{"compound": "Au2ZnIn3", "space_group": "Pn-3m", "method": "optB88-vdW", "average volume per atom [Å³ per atom]": 23.5}
{"compound": "Tc(SO4)2", "space_group": "C2/c", "method": "r2SCAN+rVV10 shifted to the HSE06 gap", "static refractive index n(0)": 1.81, "electronic part of the relative permittivity (ε_el)": 3.28, "real part of the complex refractive index at 589 nm": 1.86, "birefringence in the long-wavelength limit": 0.249, "optical birefringence at 589 nm": 0.295, "Abbe number (ν_d)": 23}
{"compound": "YAgAl", "space_group": "P-62m", "method": "HSE03+SOC", "calculated band-gap energy [eV]": 0.00}
{"compound": "Pd4Te3Br4", "space_group": "P-1", "method": "r2SCAN+rVV10", "single-crystal elastic constant C11 [GPa]": 59.2, "single-crystal elastic constant C12 [GPa]": 13.5, "single-crystal elastic constant C13 [GPa]": 15.8, "single-crystal elastic constant C22 [GPa]": 43.6, "single-crystal elastic constant C23 [GPa]": 11.5, "single-crystal elastic constant C33 [GPa]": 40.9}
{"compound": "TiNb2Ir4Al", "space_group": "R-3m", "method": "optB88-vdW", "remark": "doubtful: it includes the strain energy of another functional's geometry", "enthalpy of formation [eV atom⁻¹]": -0.56}
{"compound": "UCd2O5", "space_group": "#15", "system": "temperature: 300 K", "method": "DFT-r2SCAN", "frequency below which phonons contribute 50% of κ_L in 100 nm grains [cm-1]": 64, "frequency below which phonons contribute 90% of κ_L in 100 nm grains [cm-1]": 523}
{"compound": "CoMn2Cr", "space_group": "#225", "system": "Fe atom occupying a Co lattice site, site fraction 1/8", "method": "MACE-MPA-0 (machine-learned potential)", "substitutional energy [eV]": 0.31}
{"compound": "HfLa6O12", "space_group": "#148", "method": "DFT-r2SCAN", "enthalpy of formation [eV atom⁻¹]": -3.46}